DFT results

| crystal | theory | remark | result |
|---|---|---|---|
| TbMg(110) on a zinc-blende BN(110) substrate | r2SCAN+rVV10 | this method failed a lab check: work of separation | ideal work of separation 1.65 J/m² |
| bilayer La2I5 | r2SCAN+rVV10 | - | W_sep 0.22 J/m²; interlayer sliding stiffness 15.0 GPa/nm; gap between the layers' outermost nuclei 1.748 Å |
| ZrTe2(0001) on a ZrSiS(001) substrate | r2SCAN+rVV10 | - | ideal work of separation 0.336 J/m²; shortest distance across the interface 3.59 Å; junction contact potential 0.262 eV |
| Pm-3m BaSnO3(100) on P-3m1 La2O3(0001) | r2SCAN+rVV10 | - | ideal work of separation 1.29 J/m²; shortest distance across the interface 1.99 Å; dipole potential step across the interface -0.266 eV |
| SrY2O4(001) on a SiGe(110) substrate | r2SCAN+rVV10 | - | ideal work of separation 1.48 J/m²; shortest distance across the interface 1.71 Å; dipole potential step across the interface -2.23 eV |
| F-43m InP(111)A on F-43m GaAs(111)B, fit 3 | r2SCAN+rVV10 | - | ideal work of separation 2.41 J/m²; shortest distance across the interface 2.39 Å; dipole potential step across the interface -0.544 eV |
| NiB(010) on a GeAsSe(001) substrate | r2SCAN+rVV10 | this method failed a lab check: work of separation | ideal work of separation 0.523 J/m² |
| HgCdTe2(001) [zincblende (100)] on a Ca4P2O(001) substrate | r2SCAN+rVV10 | - | ideal work of separation 0.796 J/m²; shortest distance across the interface 2.54 Å; dipole potential step across the interface 1.52 eV |